DFT results

When La5InSi2 [I4/mcm, #140] is calculated with r2SCAN, the cell volume (Z = 4) is 978.9 Å³.

We ran PBEsol on YScIn2N4 [P4mm, #99] and found that its cell volume is 101.6 Å³ and its number of formula units Z is 1.

When Zr4P3O [Cmmm, #65] is calculated with PET-OMat-S (machine-learned potential), the cell volume is 271.9 Å³ and the number of atoms in the cell is 16.

When PtAl5 [P-3m1] is calculated with EAM (force field) (remark: doubtful: it relaxed to a cell whose proportions differ from the given one's by over 8%), the cell volume (Z = 1) is 95.66 Å³.